Computed values

With SOGGA, we obtain for tetragonal Sr₄Mg₅La (P4/mmm) a conventional cell volume of 338.6 Å³ and a number of formula units Z of 1. Calculations on chalcopyrite ZnSnN₂ (I4̄2d) with AM05 yield a cell volume (16 atoms) of 218.2 Å³ and a volume per atom of 13.64 Å³. With r2SCAN, we obtain for La3Au2Sn4 (C2/m) a conventional cell volume (Z = 2) of 507.5 Å³ and a volume per atom of 28.19 Å³. Calculations on LiPdCuSn (F-43m) with r2SCAN+rVV10 yield a volume of the conventional unit cell of 239.4 Å³ and a number of atoms in the cell of 16. With PBE, we obtain for alpha-cristobalite SiO2 (P41212) a cell volume V of 182.1 Å³, a number of atoms in the cell of 12 and a volume per atom of 15.18 Å³. Calculations on orthorhombic AlB₂N₂Sb (Imm2) with HSE06 (remark: doubtful: it relaxed to a cell whose proportions differ from the given one's by over 8%) yield a volume of the unit cell (12 atoms) of 210.8 Å³. Calculations on orthorhombic Ta₂Al₃Sn (Fmmm) with PET-OMat-S (machine-learned potential) yield a unit cell volume of 532.6 Å³ and a number of formula units Z of 4. With r2SCAN, we obtain for rhombohedral Mg₂PbHg₄Te₇ (R3m) a conventional cell volume (hexagonal axes, Z = 3) of 1536 Å³.